First-principles data

When NaTmZrSe4 (P2/c, monoclinic) is calculated with r2SCAN+rVV10, the shear elastic modulus is 23 GPa and the Young's modulus (Y) is 57 GPa.